With PET-OMat-S (machine-learned potential), we obtain for N8Pb3Si3 (Pm) a conventional cell volume (Z = 1) of 199.1 Å³ and a volume per atom of 14.22 Å³.
With DFT-PBEsol, we obtain for Ta2Cu3 intermetallic (I4/mmm) a volume of the conventional unit cell of 139.4 Å³, a number of atoms in the cell of 10 and a volume per atom of 13.94 Å³.
Calculations on GeIn2Li2Se6 (Cc) with DFT-r2SCAN yield a unit cell volume of 1168 Å³ and a number of atoms in the cell of 44.
Calculations on P2SeY3 (Immm) with DFT-HSE06 yield a volume of the conventional unit cell of 275.6 Å³ and a number of formula units Z of 2.
With PET-OMat-S (machine-learned potential), we obtain for ZrAuGa (P63/mmc) a unit-cell volume (6 atoms) of 110.0 Å³.
Calculations on TaRh intermetallic (Pnma) with PET-OMat-S (machine-learned potential) yield a volume of the conventional unit cell of 129.1 Å³, a number of formula units Z of 4 and a volume per atom of 16.14 Å³.
Calculations on Mg3AuGa3Ge2 (magnesium gold gallium germanide) (P-62m) with DFT (LDA) yield a unit cell volume (9 atoms) of 160.6 Å³ and a volume per atom of 17.85 Å³.
With DFT-PBEsol, we obtain for Bi4SeTe (P-3m1) a cell volume V (12 atoms) of 380.1 Å³.